BaAs2O6 in P6_3/mcm, T/K = 600 by r²SCAN -> frequency ω at which the normalized cumulative κ_L of 100 nm grains reaches 50% 108 cm⁻¹, frequency ω at which the normalized cumulative κ_L of 100 nm grains reaches 90% 367 cm⁻¹